Simulation summary

Compound, Symmetry, Case, Theory, Remark, Result
(001)-oriented stannous sulfate surface, #62, "outermost layer O, subsurface O and S", r²SCAN+rVV10, -, calculated band gap at the surface 4.46 eV
SrZn2, Imma, -, r2SCAN, -, bulk resistivity at room temperature 47.0 μΩ·cm
MgBe₂P₂, #164, temperature: 300 K, r2SCAN, -, phononic part of the thermal conductivity for heat flow along the crystallographic a axis 15 W/mK; lattice thermal conductivity along the b axis 15 W/mK; κph ∥ c 11 W/mK
Ca₆Rh₂Pd, #71, -, r2SCAN, -, V/N 26.8 Å³/atom
CoPt2Al2, Imm2, -, EAM (force field), without LO-TO splitting, maximum zone-center phonon frequency (no LO-TO splitting) 303 cm⁻¹
InGaAs₂(110) with a Sn overlayer, -, -, r²SCAN with HSE06 band edges, this method failed a lab check: a barrier's change between two contacts on one III–V crystal; this method failed a lab check: a barrier's change between two nitrides or other such compounds on Si or Ge, Ec − EF at the interface -0.106 eV; EF − Ev at the interface 0.625 eV
SrTiGe2O7, C2, -, r2SCAN, -, stiffness coefficient c46 11.3 GPa
Rb₅GaCl₆, #12, -, HSE06, -, calculated lowest direct bandgap 5.24 eV; calculated band-gap energy (incl. SOC) 5.23 eV
KScO₂, #166, electron carriers, HSE06 with spin–orbit coupling, -, Seebeck coefficient at 300 K and a carrier concentration of 1e+18 cm⁻³ -563 μV K⁻¹; Seebeck coefficient at 300 K and a carrier concentration of 1e+19 cm⁻³ -366 μV K⁻¹; Seebeck coefficient at 300 K and a carrier concentration of 1e+20 cm⁻³ -179 μV K⁻¹; Seebeck coefficient at 300 K and a carrier concentration of 1e+21 cm⁻³ -52 μV K⁻¹
Bi3BO6, Pnma, -, r2SCAN, -, electron density-of-states effective mass 3.1 m₀; effective density of states for electrons at T = 300 K 1.4e+20 cm⁻³; energy of the next conduction band above the lowest one 0.00 eV; hole mass 1.7 m₀; hole DOS effective mass 1.8 m₀; 300 K effective density of valence-band states NV 6.3e+19 cm⁻³
CuPd₄Se₈, #216, -, r2SCAN, -, "bare conduction-electron plasma energy Ep 2.59 eV; energy of the lowest plasmon mode 18.74 eV; solar absorptivity of the opaque material 48 %; luminous transmittance of a 10 nm thick film 21 %; mean ε2 over 800–2500 nm (interband only, no Drude term) 17"
PaSnN, #129, -, r2SCAN, -, N(EF) 0.76 per eV per atom
MgHf₂B₆, #191, -, r2SCAN, -, DOS near EF (about ±0.2 eV) 0.154 states/eV per atom
(101)-oriented Ag₂MgGeSe₄ surface, #82, -, r2SCAN, may be polar, surface energy γ 0.39 J/m2
C₁₀H₁₄O₄Pd, #14, -, r²SCAN+rVV10, -, electron effective mass 24.00 m₀
(211)-oriented ErPt₂ Laves phase surface, -, -, r2SCAN, -, surface energy γ 1.70 J/m2
AgAlSiSe₄, #82, -, r²SCAN+rVV10 and r²SCAN, -, stiffness coefficient c11 60.3 GPa; stiffness coefficient c12 24.9 GPa; stiffness coefficient c13 36.8 GPa; stiffness coefficient c33 57.3 GPa; stiffness coefficient c44 29.6 GPa; stiffness coefficient c66 26.4 GPa
(0001)-oriented ordered W₀.₇₅Mo₀.₂₅Se₂ surface, #187, "outermost layer Se, subsurface Mo, from the bulk band edges", HSE06, -, VBM depth below vacuum 5.24 eV
WMo₂MnB₄, #38, -, r2SCAN, -, V/N 10.0 Å³/atom
ordered Ta₀.₅Nb₀.₅S₂, #1, -, vdW-DF-cx, -, DOS near EF (about ±0.4 eV) 0.651 states/eV per atom
PdSbAs, #198, -, r2SCAN, -, formation energy -0.33 eV/atom
FrCmO₂, #194, -, r2SCAN, -, energy separation to the next valence band of the same spin 0.00 eV
ordered In₀.₅Al₀.₂₅Ga₀.₂₅S, #1, -, LDA, -, formation energy -0.76 eV/atom
alpha-quartz SiO2, P3221, Hf on Si's site next to interstitial K, HSE06, shallow levels aren't counted, highest thermodynamically stable charge state 1 e
(101)-oriented Y₄O₄S₃ surface, #38, -, r2SCAN, -, surface energy γ 0.99 J/m2
InGa₃Al₃P₇, #160, -, LDA, -, V/N 20.5 Å³/atom
ordered Sr₀.₂Ca₀.₈Au, #123, -, r2SCAN, -, shear modulus μ 21.3 GPa; Young's modulus E 56.4 GPa; Poisson's ratio ν 0.32; theoretical density 8.46 g cm⁻³; K 53.2 GPa; universal elastic anisotropy index 0.04
AgUBr₅, #15, -, r²SCAN+rVV10, -, mean Ag Bader volume 22.8 Å^3; mean U Bader volume 20.4 Å^3; mean Br Bader volume 36.4 Å^3
Au13In2, P-1, -, r2SCAN, -, unscreened plasma frequency 5.88 eV; root-mean-square Fermi velocity 9.28 ×10⁵ m/s; resistivity–mean free path product (ρλ) 14.1 ×10⁻¹⁶ Ω m²; lowest Drude plasma frequency 5.13 eV; plasma frequency along the direction where it is highest 6.50 eV; ρ × λ (best axis) 12.0 ×10⁻¹⁶ Ω m²
Fe₂Pt₂Ni₅, -, "slab cut parallel to the (100) plane, thickness ≈ 12 Å, indices referred to the ordered cell, Pd substituted for the outermost Ni", HSE06, -, DOS near EF (about ±0.2 eV) 0.343 states/eV per atom; near-EF spin polarization -16.89 %; highest spin magnetic moment among all atomic sites 3.367 Bohr magnetons
Sc10O6Se9, C2/m, -, r²SCAN+rVV10, -, net magnetization 0.00 μ_B/atom
CaLaSi₂Te₆, #146, -, r²SCAN+rVV10, the magnetic order is undecided, net magnetization 0.08 μ_B/atom